layered perovskite O4RuSr2
functional: Meep, on r2SCAN
wire-grid extinction ratio (ER) at λ = 248 nm: 9.2 dB
wire grid polarizer transmission (248 nm): 68 %